Computed values

compound, space group, case, theory, remark, average electron effective mass [mₑ], lab value
NaSr2CeS4, P2/m, -, r2SCAN+rVV10, -, 0.59, -
Ba4Hf3Se10, I4/mmm, -, r2SCAN meta-GGA, -, 0.24, -
C6H10Cl2Cu2N2O2, C2/c, -, r2SCAN+rVV10, -, 4.20, -
Cu2Bi2TiO4SeS, Cmcm, -, r2SCAN meta-GGA, doubtful: the gap is so narrow that the bands may be inverted, 1.94, -
Ba3CaPu2O9, P-3m1, -, r2SCAN meta-GGA, -, 28.00, -
Sr2CaSnSe4, P2/m, -, r2SCAN+rVV10, -, 0.42, -
BeCdSnSiP4, I-4, -, TASK, -, 0.30, -
Cs4CdP2, R-3m, -, r2SCAN+rVV10, -, 0.31, -
MgZnO2, I-42d, -, r2SCAN meta-GGA, -, 0.31, -
orthorhombic WO3, Pbcn, -, r2SCAN meta-GGA, doubtful, 0.40, "WO3 (P21/c): electron mass 0.9 m_e (298 K, approximate value)"
Ta3NbO10, Cm, at p = 4 GPa, GLLB-SC, doubtful, 0.59, -
Na2Mn(NH2)4, P21/c, -, r2SCAN meta-GGA, -, 0.46, -
ScAuTe2, R-3m, -, OFR2, doubtful: the gap is so narrow that the bands may be inverted, 0.26, -
C8H8O, P21/c, -, r2SCAN+rVV10, -, 2.80, -
NaPuWO4(SO4), I-4, -, r2SCAN meta-GGA, -, 6.60, -
Cs2Au2TeSe, Amm2, 1 + 1 superlattice, DFT (PBEsol), -, 0.38, -
ZnIn2Se4, Fd-3m, -, r2SCAN+rVV10, -, 0.08, -
Tl2Cu(SeO3)2, C2/m, -, r2SCAN+rVV10, -, 8.70, -
TlAg2GaS4, I-4, -, r2SCAN meta-GGA, -, 0.12, -
KCuThSe2S, Cmcm, -, r2SCAN+rVV10, -, 0.86, -
Sr3CuSb2O9, C2/m, -, r2SCAN meta-GGA, -, 1.10, -
Ca4MgCdP2As2, Cm, +0.5% isotropic strain within the (001) plane, r2SCAN meta-GGA, -, 0.39, -
KBaSeBr, P4/mmm, -, r2SCAN+rVV10, -, 0.47, -
RhGeTe, Pbca, -, r2SCAN meta-GGA, -, 0.54, -